First-principles data

1. Ba₄In₂Te₂Se₅ [P4/mbm, #127]: r2SCAN+rVV10 pressure coefficient of the highest-frequency mode 5.1 cm-1/GPa, mode gamma of the highest-energy phonon 0.71, lowest mode Grüneisen constant from 50 cm-1 upwards 0.1, volumetric elastic modulus 34 GPa
2. Mn₅GeSi₂ [Amm2, #38], Sᵢ: r2SCAN S binding energy (one added atom) 0.19 eV, relaxation volume of one S interstitial 13.0 Å^3, net cell magnetic moment change ΔM for one added S atom 0.07 μB